Computed values

- MgNi5Ga4 (P4/mmm): DFT-r2SCAN Drude plasma frequency 6.26 eV, Fermi-surface rms average of vF 6.25 ×10⁵ m/s, ρ0 × λ 8.16 ×10⁻¹⁶ Ω m², ωp,min 5.14 eV, max. plasma freq. 6.74 eV, electrical resistivity times electron mean free path (ρ·λ) for transport along the best axis 7.14 ×10⁻¹⁶ Ω m²